Computed values

Zn2MnTeO6 (space group C2/c, no. 15) by r²SCAN+U -> mean field temperature 70 K, Curie Weiss temperature -70 K, magnon bandwidth 7.2 meV, fastest magnon speed 2.9 km/s, slowest magnon speed 0.68 km/s
Sr3Ir4Zn2 (space group C2/m) by r2SCAN meta-GGA -> mean field temperature 191 K, Curie Weiss temperature 191 K